DFT results

[r²SCAN] Dy1 Ho4 Sm3 (Pmn21, No. 31): unit cell volume (16 atoms) = 527.8 Å³
[r²SCAN] Gd2YH3O3 (Imm2): unit cell volume (Z = 2) = 228.1 Å³, volume per atom = 12.67 Å³
[HSE] tetragonal AgGaS2: unit cell volume = 348.3 Å³, number of formula units Z = 4, volume per atom = 21.77 Å³
[PBE+U] GdNiGa2Al2 (Cmcm): unit cell volume = 421.9 Å³, number of atoms in the cell = 24
[PET-OMAD-S (machine-learned potential)] TaNO (C2/m): unit cell volume (Z = 8) = 321.2 Å³
[GGA-PBE] Al3 Cu1 Ir1 (P3m1, No. 156): unit cell volume (5 atoms) = 77.95 Å³
[r²SCAN] Ag2CuInS4 (I-42m): unit cell volume (16 atoms) = 350.6 Å³
[r²SCAN] Al4 As1 P3 (Pm-3m, No. 221): unit cell volume = 132.5 Å³, number of formula units Z = 1, volume per atom = 16.57 Å³